First-principles data

WC predicts that Co2BaH6 (P6/mmm) (remark: another spin order may be lower) has a total magnetic moment of 2.31 μB per formula unit.

MVS predicts that MgFeNi2C (P4/mmm) (remark: other calculations of this phase find no net moment) has a total spin moment per formula unit of 2.08 μB.